Simulation summary

[r2SCAN] Pa₂UBi (P4/mmm): largest atomic moment = 1.92 μB, magnetisation = 0.00 T, size of the spin polarisation at Fermi level = 0.0 %, lead of parallel spins over the best other order = -65 meV per magnetic atom